First-principles data

| Crystal | Space group | System | Method | Result |
|---|---|---|---|---|
| breyite (CaSiO3) | - | Li_Ca defect, 2i position, fractional coordinates 0.41, 0.77, 0.35 | r2SCAN with HSE06 band edges | zero phonon line (electron capture at charge 0) 4.98 eV; relaxation energy (electron capture at charge 0) 1.33 eV; mean phonon energy (electron capture at charge 0) 75 meV; lower bound on the Huang Rhys factor (electron capture at charge 0) 17.6; classical barrier to nonradiative capture (electron capture at charge 0) 2.51 eV; emission peak if radiative (electron capture at charge 0) 3.65 eV |
| rhombohedral Sr3WO6 | R-3, No. 148 | H_i defect | r2SCAN with HSE06 band edges | zero phonon line (hole capture at charge 0) 3.63 eV; relaxation energy (hole capture at charge 0) 0.99 eV; mean phonon energy (hole capture at charge 0) 76 meV; lower bound on the Huang Rhys factor (hole capture at charge 0) 12.9; classical barrier to nonradiative capture (hole capture at charge 0) 1.77 eV; emission peak if radiative (hole capture at charge 0) 2.64 eV |